Calculated properties

- Bi2MgS4 in C2/m: r2SCAN + spin-orbit coupling thermopower of the undoped material at 900 K assuming DOS-proportional scattering -488 uV/K
- Ba₂SrGa₂As₄ in C2/m, monoclinic: r2SCAN + spin-orbit coupling (remark: The undoped crystal's own electrons and holes change the coefficient by 10 μV/K or more up to 10¹⁹ per cm³ at 300 K, up to 10²⁰ at 600 K and up to 10²⁰ at 900 K, and the second set's often at heavier doping and lower temperature too. Those values, of which some even have their sign reversed, hang on the gap, and on giving electrons and holes the same relaxation time. r2SCAN usually makes a gap too narrow. HSE06 gives these bands a gap of 0.44 eV) thermopower of the undoped material at 300 K assuming DOS-proportional scattering -215 uV/K, thermopower of the undoped material at 600 K assuming DOS-proportional scattering -135 uV/K, thermopower of the undoped material at 900 K assuming DOS-proportional scattering -131 uV/K